{"formula": "Mg₆ZnAl", "sg": "Cmmm, no. 65", "case": "Cmmm ordering", "xc": "vdW-DF2", "remark": "doubtful: it includes the strain energy of another functional's geometry", "relative energy E_rel (reference: P4/mmm ordering) [meV per atom]": 1.235}